{"compound": "orthorhombic Sn3Co6NbZr2", "space_group": "Immm", "method": "r2SCAN+rVV10", "unit cell volume (Z = 2) [Å³]": 358.9}
{"compound": "Sn3Ge3N8", "space_group": "R-3m", "method": "PBEsol", "unit cell volume (hexagonal axes, 42 atoms) [Å³]": 485.7}
{"compound": "monoclinic ZnCsSbBr4Cl2", "space_group": "C2", "method": "PET-OMat-S (machine-learned potential)", "unit cell volume [Å³]": 689.0, "number of atoms in the cell": 18}
{"compound": "MnFe4In", "space_group": "P-1", "method": "r²SCAN", "unit cell volume [Å³]": 165.2, "number of atoms in the cell": 12, "volume per atom [Å³]": 13.77}
{"compound": "β-acetonitrile (C2H3N)", "space_group": "Cmc21", "method": "r2SCAN+D3(BJ)", "unit cell volume (24 atoms) [Å³]": 228.0}
{"compound": "trigonal ordered Hf0.25Zr0.75Se2", "space_group": "P-3m1", "method": "PET-OMat-S+D3(BJ) (machine-learned potential)", "unit cell volume [Å³]": 292.2, "number of atoms in the cell": 12}
{"compound": "rhombohedral ordered PbS0.5Se0.5", "space_group": "R3m", "method": "optPBE-vdW", "unit cell volume (hexagonal axes, 12 atoms) [Å³]": 358.4, "volume per atom [Å³]": 29.87}
{"compound": "Laves phase CsBi2", "space_group": "Fd-3m", "method": "revPBE+D3", "unit cell volume (Z = 8) [Å³]": 901.2}
{"compound": "tetragonal AgBaP", "space_group": "I41md", "method": "PBEsol", "unit cell volume [Å³]": 299.4, "number of formula units Z": 4}
{"compound": "orthorhombic NbZr", "space_group": "Imma", "method": "PBEsol", "unit cell volume [Å³]": 155.3, "number of atoms in the cell": 8}
{"compound": "orthorhombic ordered MgAl1.5In1.5", "space_group": "C222", "method": "TM", "unit cell volume (16 atoms) [Å³]": 322.3}
{"compound": "monoclinic HgCu2SiTe4", "space_group": "C2", "method": "PET-OMat-S+D3(BJ) (machine-learned potential)", "unit cell volume (16 atoms) [Å³]": 440.3}